crystal; space group; system; functional; remark; result
barium silver arsenide BaAgAs; P6_3/mmc; -; PBEsol with spin-orbit coupling; -; E_inv (PBEsol, negative for inverted bands) -0.21 eV
Pb0.733La0.267S; Fm-3m; random-alloy phase; r2SCAN+rVV10; The cell didn't keep the structure that is given, since its atoms lie 0.37 Å (rms) from their sites and it was strained by 5%, so its values are those of a distorted form; volume per atom 27.2 Å^3/atom